Computed values

Calculations on MgInVS4 (Imma) with DFT-r2SCAN yield a maximum spin moment within an atomic sphere of 1.75 μB and a stabilization energy of the best altermagnetic state over the best competing magnetic state of -7.2 meV per magnetic atom.

Calculations on tetragonal Mg$_{3}$CoPt$_{12}$ (P4/mmm, No. 123) with DFT-r2SCAN yield a maximum spin moment within an atomic sphere of 2.35 μB.